Compound  Symmetry  Functional  Magnetic moment per formula unit [μB]
FeCoGa  P6_3/mmc, No. 194  PBEsol  3.16